Calculated properties

Calculations on Be7MgC4 (P-43m) with DFT (PBEsol) yield a volume of the unit cell of 89.96 Å³, a number of atoms in the cell of 12 and a volume per atom of 7.497 Å³. With r2SCAN+rVV10, we obtain for orthoferrite SmFeO3 (Pnma) a volume of the unit cell of 230.2 Å³, a number of formula units Z of 4 and a volume per atom of 11.51 Å³. Calculations on InAlZn2N2O2 (Pc) with r2SCAN meta-GGA yield a unit cell volume of 198.2 Å³ and a number of formula units Z of 2. With HSE06 hybrid DFT, we obtain for NaLaCu2I6 (R-3) a conventional cell volume (hexagonal axes) of 1188 Å³ and a number of formula units Z of 3.